Q: What does r2SCAN with HSE06 band edges give for a Ga-on-Al antisite defect (GaAl) in Ga7AlAs8 [F-43m] (in the growth regime where the defect forms most readily)?
A: The defect formation energy of the 0 charge state for EF at the valence band edge is -0.03 eV.

Task: estimate the r2SCAN result for YNb3(PO4)6 [R3].
Answer: in-plane (ab) hole effective mass 17 m_e and hole effective mass along c 8.8 m_e

Q: What does PBEsol give for Ir3S8 [R-3]?
A: The theoretical density is 7.78 g/cc, the decomposition energy ΔEd (compound minus competing phases) is -30 meV/atom and the density of states at the Fermi level is 0.29 per eV per atom.

Q: What does r2SCAN+rVV10 give for amorphous Si80B20 oxynitride with 72% N (remark: a learned potential made the glass)?
A: The average Born effective charge of B is 2.07 e, the average Born effective charge of N is -2.25 e, the average Born effective charge of O is -1.93 e and the average Born effective charge of Si is 3.26 e.